DFT results

When glassy 93.6SiO<sub>2</sub>-6.4Li<sub>2</sub>O (mol%) is calculated with r2SCAN+rVV10 (remark: a learned potential made the glass), the volumetric mass density is 2.272 g/cm^3, the tensile modulus is 67.969 GPa, the average cation CN is 3.920, the avg. bond length is 1.662 Å and the ΔE<sub>form</sub> is -2.931 eV per atom. When MgMn<sub>2</sub>Pt<sub>9</sub> in No. 123 is calculated with PBEsol, the ρ<sub>calc</sub> is 17.88 g/cm^3, the ⟨d<sub>NN</sub>⟩ is 2.727 Å, the a-axis lattice constant is 3.882 Å, the unit cell dimension c is 11.65 Å and the ⟨d<sub>NN</sub>⟩ (Mn site, 12-fold coordination) is 2.736 Å. We ran r2SCAN+rVV10 on amorphous Ge28Te47S25 (remark: a learned potential made the glass) and found that its volumetric mass density is 4.634 g/cm^3, its tensile modulus is 20.724 GPa, its average coordination number Z is 2.573, its avg. bond length is 2.508 Å and its ΔE<sub>form</sub> is -0.067 eV per atom. We ran r²SCAN on Hf<sub>2</sub>IrCu in No. 225 and found that its ρ<sub>calc</sub> is 14.86 g/cm^3, its ⟨d<sub>NN</sub>⟩ is 2.812 Å, its a-axis lattice constant is 6.494 Å and its ⟨d<sub>NN</sub>⟩ (Ir site, 8-fold coordination) is 2.812 Å. We ran r²SCAN on Ta<sub>4</sub>MoAs<sub>4</sub> in No. 87 and found that its ρ<sub>calc</sub> is 11.32 g/cm^3, its formation energy with respect to competing phases is -12 meV per atom, its atomization energy per atom is 6.01 eV per atom and its Fermi-level density of states is 0.30 per eV per atom. When Pt<sub>3</sub>Ag in No. 166 is calculated with r²SCAN, the ρ<sub>calc</sub> is 18.38 g/cm^3, the formation energy with respect to competing phases is 16 meV per atom, the atomization energy per atom is 5.00 eV per atom and the Fermi-level density of states is 1.11 per eV per atom. When Re<sub>2</sub>Ru<sub>3</sub>Os<sub>3</sub>Ir<sub>4</sub> in No. 38 is calculated with r²SCAN, the ρ<sub>calc</sub> is 19.92 g/cm^3, the formation energy with respect to competing phases is 10 meV per atom, the atomization energy per atom is 7.37 eV per atom and the Fermi-level density of states is 0.70 per eV per atom. We ran r²SCAN on La3AsTe3 in P213 and found that its ρ<sub>calc</sub> is 6.62 g/cm^3, its formation energy with respect to competing phases is 32 meV per atom and its atomization energy per atom is 4.91 eV per atom. We ran r²SCAN on La4NiCu3 in Pmm2 and found that its ρ<sub>calc</sub> is 6.84 g/cm^3. When CsSbCl<sub>3</sub> in No. 221 is calculated with r2SCAN+rVV10, the ρ<sub>calc</sub> is 3.64 g/cm^3, the formation energy with respect to competing phases is 237 meV per atom, the atomization energy per atom is 2.87 eV per atom and the Fermi-level density of states is 0.36 per eV per atom. We ran r2SCAN+rVV10 on amorphous Hf66Ba18Al16 oxide (remark: a learned potential made the glass) and found that its volumetric mass density is 7.701 g/cm^3, its tensile modulus is 112.590 GPa, its average cation CN is 6.243, its avg. bond length is 2.234 Å and its ΔE<sub>form</sub> is -3.590 eV per atom. We ran r²SCAN on HgGe<sub>6</sub>SiSbAs in No. 44 and found that its ρ<sub>calc</sub> is 5.79 g/cm^3, its formation energy with respect to competing phases is 82 meV per atom, its atomization energy per atom is 3.32 eV per atom and its Fermi-level density of states is 0.11 per eV per atom. When La<sub>4</sub>Zn<sub>3</sub>Bi<sub>8</sub> in No. 121 is calculated with r²SCAN, the ρ<sub>calc</sub> is 9.04 g/cm^3, the formation energy with respect to competing phases is 23 meV per atom, the atomization energy per atom is 3.26 eV per atom and the Fermi-level density of states is 0.26 per eV per atom. In experiments on TlCaCl3 (phase not stated), the density is 3.77 g/cm³. We ran r²SCAN on TlCaCl<sub>3</sub> (thallium calcium chloride) in No. 63 and found that its ρ<sub>calc</sub> is 4.10 g/cm^3, its formation energy with respect to competing phases is -14 meV per atom and its atomization energy per atom is 3.74 eV per atom. When LiZr<sub>3</sub>In<sub>4</sub> in No. 139 is calculated with PBEsol, the ρ<sub>calc</sub> is 7.40 g/cm^3, the formation energy with respect to competing phases is 14 meV per atom and the Fermi-level density of states is 0.61 per eV per atom. We ran r2SCAN+U on Cu<sub>2</sub>CoSiO<sub>5</sub> in No. 12 and found that its ρ<sub>calc</sub> is 4.75 g/cm^3 and its formation energy with respect to competing phases is 37 meV per atom.